DFT-LDA predicts that GaAl6 (C2/m) has a volume of the unit cell (Z = 2) of 221.1 Å³. DFT (PBEsol) predicts that W4Ti (R-3m) has a volume of the unit cell (hexagonal axes, Z = 3) of 233.3 Å³ and a volume per atom of 15.56 Å³. PBE+D3(BJ) gives Al4Se3S (P3m1) a volume of the unit cell (8 atoms) of 189.4 Å³ and a volume per atom of 23.68 Å³. PET-OMat-S (machine-learned potential) gives Co4N (Pm-3m) a volume of the unit cell of 51.44 Å³, a number of formula units Z of 1 and a volume per atom of 10.29 Å³.